Calculated properties

Crystal & Space group & System & experiment & Functional & Theoretical energy gap [eV] \\
\hline
alpha-plumbic oxide & No. 60 & under uniaxial strain of -1.6% in the [100] direction & unstrained PbO2 (β, P42/mnm): optical gap 1.7 eV & HSE06 hybrid DFT & 0.18 \\